## ZrSSe, isolated sheet, bilayer, one layer rotated by 180°, S directly above Se
r2SCAN+rVV10 results
adhesion energy between the two layers: 0.169 J/m2

## Zr₂V₃Co [P6₃/mmc]
DFT (PBE) results
incompressibility: 154 GPa

## TiRu₃Ta₂ [P3̄m1]
DFT (PBEsol) results
enthalpy of formation: -0.44 eV per atom

## BaMgPt [Pnma]
DFT (PBE) results
D_calc: 7.31 g/cm3
formation energy ΔE_cp relative to the most competing phases: -22 meV per atom
cohesive energy: 3.66 eV per atom
electronic density of states at the Fermi level N(E_F): 0.32 per eV per atom

## Y₃ScS₂Cl₄ [P3m1]
r2SCAN+rVV10, from the optical spectrum results
free-carrier plasma frequency ω_p: 3.12 eV

## BeF2 [P6222]
DFT (PBEsol) results
remark: without LO-TO splitting
highest optical phonon frequency at Γ: 875 1/cm

## ordered Ga₀.₂₅Al₀.₇₅P₀.₅As₀.₅ [Pm], +1.6% strain applied along the [001] axis
DFT (PBEsol) results
remark: doubtful
ε(0): 11.9

## MgCdO2 [Pna21]
r2SCAN meta-GGA results
total magnetic moment per atom: 0.00 Bohr magnetons per atom

## LiCoTiO₄ [Imma], start: r²SCAN
G₀W₀@r2SCAN results
lowest direct QP gap from one-shot GW starting from r2SCAN: 2.59 eV
offset of the smallest direct gap above the band gap in G0W0 starting from r2SCAN: 0.19 eV

## InSnCl₃ [Cmcm]
r2SCAN+rVV10 results
total magnetic moment per atom: 0.00 Bohr magnetons per atom

## CsCl-type IrAl
RPBE results
remark: doubtful
density of states within about 0.2 eV of the Fermi energy: 0.257 states/eV per atom

## As2I4 [P-1]
r2SCAN meta-GGA results
volume per atom: 41.9 Å^3/atom

## Hg₃B₂O₆ [R3̄c], isolated sheet, 1-layer
PET-OMAD-S+D3(BJ) (machine-learned potential) results
energy of cleavage: 0.48 J/m2

## matlockite-type SrFCl
PET-OMAD-S (machine-learned potential) results
remark: without LO-TO splitting
highest optical phonon frequency at Γ: 305 1/cm

## hafnon (HfSiO₄)
r2SCAN, of the electrons alone, at long wavelengths results
index of refraction: 1.925
refractive index anisotropy (Δn): 0.053

## AgAl₅S₈ [R3̄m]
r2SCAN meta-GGA results
D_calc: 3.19 g/cm3
cohesive energy: 4.21 eV per atom
observed: Ag0.5Al2.5S4 (alloy, spinel, Fd-3m): density = 3.26 g/cm³ (X-ray density)